Computed values

With r2SCAN, we obtain for Sr2PdIrO6 (C2/m) a hull distance of 29 meV per atom, a cohesion energy of 4.94 eV/atom, a theoretical density of 7.00 g/cm^3 and an E_form (SOC) of -1.765 eV/atom.
Calculations on the Pb_Bi defect in Bi12TiO20 (I23) with r2SCAN with HSE06 band edges yield a (+/-) charge transition level above the VBM of 0.98 eV and a (+/-) charge transition level below the CBM of 2.54 eV.
With r2SCAN, we obtain for a self-trapped hole (STH) in CdZnS2 (P-4m2) (remark: no self-trapped carrier was found) a trapping energy E_trap of 0.00 eV.
Calculations on Sr2Ga3Al4Ge (P-4m2) with r2SCAN yield a Ga 4s PDOS per atom integrated over occupied states of 1.1, a Ga 4s-band center vs. E_F (occupied states) of -6.84 eV, a Ga 4p PDOS per atom integrated over occupied states of 2.6, a Ga 4p-band center vs. E_F (occupied states) of -3.07 eV, an Al 3p PDOS per atom integrated over occupied states of 2.1 and an Al 3p-band center vs. E_F (occupied states) of -3.80 eV.
With r2SCAN+rVV10, we obtain for Tl3PbIn3Br8 (R-3m) an electron band mass of 0.31 m_0.
Calculations on the Gd_In defect in IGZO (R3m) with DD-RSH-CAM yield a full width at half maximum of the emission band at 300 K for electron capture at charge +1 of 0.66 eV.
With HSE06, we obtain for BaPdSe2O6 (C2/c) a theoretical lowest direct band-gap energy E_dir of 3.697 eV.
Calculations on the Ta2Ni(211)/Li2CN2(213) interface with r2SCAN+rVV10 (remark: this method failed a lab check: work of separation) yield a work of separation W_sep of 1.99 J m⁻².
With r2SCAN, we obtain for Ac3CmZr4O14 (R-3m) a number of electrons in occupied 5f states per curium atom of 7.1, a centroid of the occupied Cm 5f PDOS (VBM set to zero) of -1.12 eV, a Zr 4d PDOS per atom integrated over occupied states of 1.7, a mean energy of the filled zirconium 4d states measured from the valence band edge of -3.26 eV, an O 2p PDOS per atom integrated over occupied states of 4.8 and a mean energy of the filled oxygen 2p states measured from the valence band edge of -2.30 eV.
Calculations on rock-salt boron nitride with r2SCAN yield a bulk modulus B of 397 GPa. Experiment gives BN (4-coordinate) a bulk modulus of 369 GPa.
Calculations on the K2PdCl4(111)/Si(100) interface with r2SCAN+rVV10 yield a work of separation W_sep of 1.26 J m⁻², a d_min (film–substrate) of 2.11 Å and an interfacial dipole shift of -0.0731 eV.
Calculations on SrScZrPt2 (I-4m2) with r2SCAN yield a strontium 4d density of states at the Fermi energy per eV per strontium atom of 0.72, a scandium 3d density of states at the Fermi energy per eV per scandium atom of 0.97, a zirconium 4d density of states at the Fermi energy per eV per zirconium atom of 1.69 and a platinum 5d density of states at the Fermi energy per eV per platinum atom of 0.15.
With PET-MAD-S 1.6+D3(BJ) (machine-learned potential), we obtain for Cs2CaH2F2 (I4/mmm) (at 4 GPa) (remark: without LO-TO splitting) a top zone-centre optical mode of 1141 1/cm.
With r2SCAN+rVV10, we obtain for Bi4Se5S (C2/m) an elastic constant C44 of 28.3 GPa, an elastic constant C55 of 14.8 GPa, an elastic constant C66 of 21.3 GPa, an elastic constant C15 of -3.3 GPa, an elastic constant C25 of -9.5 GPa and an elastic constant C35 of -11.7 GPa.
With r2SCAN, we obtain for Y8PSe4S3 (R-3m) a ρλ along the worst axis of 32.7 ×10⁻¹⁶ Ω m².
With r2SCAN, we obtain for melilite-type Ca2BeSi2O7 (at 300 K) a κ_L ∥ a (within one 100 nm grain) of 3.1 W m⁻¹ K⁻¹, an intragranular κ_lat along the b axis (grain size 100 nm) of 3.1 W m⁻¹ K⁻¹ and a lattice contribution to the thermal conductivity along c within one grain of size 100 nm of 2.3 W m⁻¹ K⁻¹.
With PBEsol+DMFT, we obtain for Nb2Te (P4/nmm) a long-time d-shell moment in the paramagnet (maximum over sites) of 0.117 Bohr magnetons, a maximum short-time (τ = 0) d-shell moment of 1.755 Bohr magnetons and a quasiparticle mass enhancement of 1.108.
Calculations on Nb2Pd8In (C2/m) with r2SCAN yield a d_NN(Nb–Pd) of 2.66 Å and a d_NN(Pd–In) of 2.79 Å.
With r2SCAN+rVV10, we obtain for BaSr2Zn2Si2 (R-3m) an imaginary part of the interband dielectric function at 3 eV of 6.7 and an imaginary part of the interband dielectric function at 5 eV of 6.1.
With r2SCAN+rVV10, we obtain for KMgP (P4/nmm) a volume per atom of 25 A^3/atom.
Calculations on La4PdSn (P2_1/m) with r2SCAN yield a formation energy from the elements of -0.6 eV/atom.
With r2SCAN with HSE06 band edges, we obtain for interstitial Li in Li7NbO6 (R3) (in the growth that favours it most) (remark: further charges may be stable; The perfect crystal gains by a distortion that a defect or a carrier set off in another calculation, so it is probably unstable at 0 K, and these numbers are for the undistorted form) a defect formation enthalpy with the Fermi energy at midgap of -1.38 eV.
Calculations on YCuTeS (Pnma) with r2SCAN+rVV10 yield a volume per atom of 24 A^3/atom.
Calculations on SrAgNbO4 (Cmme) with r2SCAN yield a theoretical bandgap energy of 1.2 eV.
Calculations on Li2GeIrO6 (Pnn2) (transition: Néel) with r2SCAN fit to orders yield a mean-field Néel temperature T_N from energy mapping of 296 K, a Curie-Weiss temperature from energy mapping of -359 K, a spin-wave bandwidth (total-energy mapping method) of 53 meV and a magnon velocity from energy mapping of 35.3 km s⁻¹.
Calculations on EuFe2Cl8 (P2/c) with r2SCAN+U yield a paramagnetic Curie–Weiss temperature of -87 K.
With HSE06, we obtain for Zn2SnSiAs4 (I-42m) a theoretical bandgap energy of 0.8 eV.
With DD-RSH-CAM, we obtain for C12H12S4 (P21/c) a theoretical lowest direct band-gap energy E_dir of 3.432 eV.
Calculations on free carriers (electrons) in WAl5 (P6_322) with HSE06 + spin-orbit coupling yield a Seebeck coefficient α for a doping density of 1e+20/cm³ at 900 K of -2 μV K⁻¹ and a Seebeck coefficient α for a doping density of 1e+21/cm³ at 900 K of -3 μV K⁻¹.
With r2SCAN, we obtain for ScPd3Au3 (R-3) a real relative permittivity (n² − k²) at 633 nm of -1.5 and an ε″(633 nm) of 22.
Calculations on C11H11IN2O2 (P-1) with r2SCAN+rVV10 yield a Bader partial charge averaged over C sites of 0.22 e, a Bader partial charge averaged over H sites of 0.11 e, a Bader partial charge averaged over O sites of -1.21 e, a Bader partial charge averaged over N sites of -0.70 e and a Bader partial charge averaged over I sites of 0.16 e.
Calculations on the (001) surface plane of MgCd4O5 (I4/mmm) (11.5 Å film) with HSE06 yield a surface electron affinity (EA) of 4.0 eV.